First-principles data

| Compound | Space group | Case | Functional | Remark | Result |
|---|---|---|---|---|---|
| tetragonal Ag2BeSiTe4 | No. 82 | - | r²SCAN+rVV10 shifted to the HSE06 gap | - | static index of refraction (electronic only) 2.94; clamped-ion dielectric permittivity ε(∞) 8.65; index of refraction at 589 nm 3.55; long-wavelength birefringence 0.035; birefringence at 589 nm 0.029; energy at which direct absorption first reaches 1 per micrometre 2.07 eV |
| amorphous Hf51Al34Si15 oxide | - | - | r²SCAN+rVV10 | a learned potential made the glass | harmonic specific heat at 500 K 0.452 J g⁻¹ K⁻¹; harmonic specific heat at 600 K 0.473 J g⁻¹ K⁻¹ |
| orthorhombic ordered Ga0.2Al0.8P | No. 44 | - | r²SCAN | - | conduction band edge slope dE_c/dT at 300 K with fixed lattice parameters -0.15 meV/K; zero-point shift ΔE_CBM excluding lattice expansion -42 meV; fixed-lattice ΔE_CBM(300 K) -70 meV |
| orthorhombic Ga5As3Se3 | No. 25 | interstitial Se, at the defect's most favorable μ limit | r²SCAN+rVV10 with HSE06 band edges | further charges may be stable | E_form at the VBM (q = 0) 1.86 eV; E_form at the VBM (q = -1) 4.04 eV; E_form at the VBM (q = -2) 5.11 eV |
| tetragonal ZnInGaTe4 | No. 82 | - | r²SCAN+rVV10 shifted to the HSE06 gap | - | refractive index at 589 nm (E ⊥ c) 3.60; refractive index n in the crystallographic c direction at λ = 589 nm 3.47 |
| tetragonal MnPd5Sn | No. 123 | - | r²SCAN | - | volume scaling exponent of the magnetic moment 0.20; incompressibility K 144 GPa |
| monoclinic Ba3Lu3H2O6F | No. 5 | - | r²SCAN | - | volume per atom 15.8 Å^3/atom |
| monoclinic YbSiF7 | No. 4 | - | r²SCAN | - | Yb magnetic moment 0.97 μ_B |
| cadmium bromide | - | two-dimensional (2D) nanosheet, two monolayers stacked with a 180° twist, bromine above bromine | r²SCAN+D3(BJ) | - | EA 3.81 eV |
| monoclinic Rb2HfBr4Cl2 | No. 12 | - | r²SCAN+rVV10 | - | E_hull 1 meV atom⁻¹; cohesive energy (E_coh) 3.91 eV per atom; ρ 4.36 g cm⁻³; heat of formation with spin-orbit effects included -2.025 eV per atom |
| monoclinic ZnBe2Se3 | No. 9 | - | r²SCAN | - | energy offset between the first and second valence bands 0.01 eV |
| monoclinic Ba6IrO2 | No. 12 | - | r²SCAN+rVV10 | - | C46 1.8 GPa |
| orthorhombic Sr4Au3Ge | No. 25 | - | r²SCAN | - | volume per atom 29.5 Å^3/atom |
| non-crystalline In15As27S58 | - | - | r²SCAN+rVV10 | a learned potential made the glass; its conductivities tend to be high | Cahill-Pohl minimum thermal conductivity at 300 K 0.38 W/(m·K); Cahill-Pohl minimum thermal conductivity at high temperature 0.39 W/(m·K); v_L 2.94 km s⁻¹; shear wave velocity 1.55 km s⁻¹ |
| CsAlF4 | P-62m | - | GW (G₀W₀@r²SCAN) | - | theoretical direct gap E_g^dir 11.92 eV; Z(VBM) 0.82; Z_CBM 0.90; theoretical energy gap including spin-orbit interaction 11.86 eV; theoretical lowest direct energy gap with spin–orbit effects 11.88 eV |
| tetragonal FeNi5Zn4 | No. 123 | - | r²SCAN | - | volume-normalized absorption cross section of a small nanosphere in water (400–700 nm) 21 μm²/μm³; volume-normalized absorption cross section of a small nanosphere in water (700–1350 nm) 4.7 μm²/μm³ |